- Ca₃Mg₂Cu₇ (R3̄m): DFT-r2SCAN 400–700 nm absorption cross section per volume of a sphere in water in the small-particle limit 34 μm²/μm³, 700–1350 nm absorption cross section per volume of a sphere in water in the small-particle limit 2.2 μm²/μm³
- orthorhombic RuP₂(010)/trigonal Mg₄Ta₂O₉(0001) heterojunction: r²SCAN+rVV10 with HSE06 band edges valence-band offset (RuP₂ minus Mg₄Ta₂O₉) 0.38 eV, conduction-band offset (RuP₂ minus Mg₄Ta₂O₉) -4.46 eV
- BaSiH₆ (R3̄m): DFT-r2SCAN electron band mass 0.44 mₑ
- YN (P6₃/mmc), temperature: 300: Boltzmann equation in PET-MAD, on a structure that the potential relaxed and DFT didn't average κL at 300 K (MLIP, BTE) 9.70 W/(m K), highest principal lattice thermal conductivity at 300 K from the Peierls–Boltzmann equation with a machine-learned force field 11.87 W/(m K), MLIP-BTE phonon thermal conductivity at 300 K, minimised over all directions 8.62 W/(m K), highest-to-lowest directional ratio of lattice thermal conductivity κl at 300 K obtained by solving the BTE with a machine learning potential (MLP) 1.38, isotropic average of κl at 300 K in the absence of isotopic disorder (MLFF-based Boltzmann transport calculation) 9.70 W/(m K), mode-averaged relative phonon linewidth ⟨Γ/ω⟩ (MLFF + BTE, 300 K) 3.05 %
- Nb9Co4Ge (I4/mcm): DFT-r2SCAN enthalpy of formation -0.15 eV/atom
- RbSrCO₃F (P6̄m2): DFT-PBEsol elastic modulus C33 100.0 GPa, elastic modulus C44 16.78 GPa, Voigt-Reuss-Hill Poisson ratio ν_VRH 0.287, polycrystalline longitudinal elastic wave velocity vl 4.710 km s⁻¹, aggregate shear-wave velocity VS 2.575 km s⁻¹, θD from elastic constants 336.2 K
- Sr₂LaCu₃O₇ (Pmmm), (001) face: DFT-r2SCAN E_surf 0.86 J m-2
- YPd₄CuSn₂ (R3̄m): DFT-r2SCAN electric field gradient (EFG) Vzz at tin nuclei 8.16 ×10²¹ V/m², ηQ(Sn) 0.00
- Np₂Co₂In (P4/mbm), (110) face, outermost layer Co, subsurface Np₂Co₂: DFT-r2SCAN work function Φ 4.12 eV
- K₄Mo₅O₁₅(SeO₃)₂·2H₂O (C2): DFT-r2SCAN n(K 3p) per atom summed over filled states 6.0, mean energy of the filled potassium 3p states measured from the valence band edge -11.20 eV, n(Mo 4d) per atom summed over filled states 3.4, mean energy of the filled molybdenum 4d states measured from the valence band edge -4.01 eV, n(H 1s) per atom summed over filled states 0.3, mean energy of the filled hydrogen 1s states measured from the valence band edge -6.50 eV
- Ag₂HgGeTe₂S₂ (Fmm2), hole-type charge carriers: HSE06 + SOC thermopower S with 1e+18 carriers/cm³ at 600 K 363 uV/K, thermopower S with 1e+19 carriers/cm³ at 600 K 435 uV/K, thermopower S with 1e+20 carriers/cm³ at 600 K 253 uV/K, thermopower S with 1e+21 carriers/cm³ at 600 K 92 uV/K
- Y3MgCu2 (P4/mmm): DFT-r2SCAN ε2^inter(0.5 eV) 65, ε2^inter(0.75 eV) 42, ε2^inter(1 eV) 29, ε2^inter(1.25 eV) 20, ε2^inter(1.5 eV) 17, ε2^inter(2 eV) 11
- ordered SrSe₀.₇₅S₀.₂₅ (R3̄m), point defect N(S): r²SCAN+rVV10 with HSE06 band edges photoluminescence linewidth at 300 K for recombination of a conduction-band electron with the defect in charge state 0 0.43 eV
- ZrTa (P4/nmm): rev-vdW-DF2 computed VBM–CBM gap 0.00 eV
- cubic Laves phase HoRh₂: DFT-r2SCAN mean atoms-in-molecules (AIM) basin volume for Ho 15.2 Å^3, mean atoms-in-molecules (AIM) basin volume for Rh 18.3 Å^3
- Sr₂CuSb₂O₈ (C2/m), at the lattice parameters of Sr₂CuP₂O₈: PBEsol0 largest atomic spin magnetic moment 0.696 Bohr magnetons, median optical transition energy E_med 12.57 eV